We ran PBEsol+DMFT at 600 K with no U on the anions on rhombohedral Mn2O3 (manganese(III) oxide) (R-3, No. 148) (double counting: following, bands: pbesol, kelvin: 600, wavelength: 633) and found that its E_g (paramagnetic, DMFT optics) is 1.7 eV, its DMFT reflectance at 633 nm is 23 %, its α(633 nm) from DMFT is 3.9 per μm, its DMFT absorption onset (α = 5 μm⁻¹) in the insulating state is 2.0 eV and its solar absorptance α_s of a 200 nm thick film (DMFT) is 38 %. In the lab, Mn2O3 (ζ, perovskite, P-1) shows a band gap of 0.45 eV (direct).